TiAuGa (space group F-43m, no. 216) by PET-OMAD-S (machine-learned potential) => E_f -0.4 eV per atom
amorphous Al0.9Ba0.1O1.45 on GaN by r²SCAN with hybrid band edges (remark: a learned potential made the glass; this method failed a lab check: barrier for electrons) => conduction band offset Ec(Al₀.₉Ba₀.₁O₁.₄₅) − Ec(GaN) 2.80 eV
Tm₂AlTe (space group Cmcm, no. 63) by r2SCAN meta-GGA => K0 69 GPa
crystalline NbScN₂ on a-Al₂O₃ by r²SCAN with HSE06 band edges (remark: a learned potential made the glass; doubtful) => Schottky barrier height for holes 4.985 eV
Bi₃SbS₆ (space group P2₁/m, no. 11) by r²SCAN+rVV10 => elastic modulus c46 3.3 GPa
MgPd₅As (space group P4/mmm, no. 123) by r²SCAN-L => E_f -0.5 eV per atom
2H-barium nickelate (space group P6₃/mmc, no. 194), N-for-O substitution by r²SCAN with HSE06 band edges => (1+/0) charge transition level above the VBM 1.24 eV, (1+/0) charge transition level below the CBM 2.01 eV, (0/1-) charge transition level above the VBM 2.55 eV, (0/1-) charge transition level below the CBM 0.70 eV
Ca₂Zn₃Al₆ (space group P-62m, no. 189), (21-31)-oriented surface by r2SCAN meta-GGA => γ_surf 1.1 J/m^2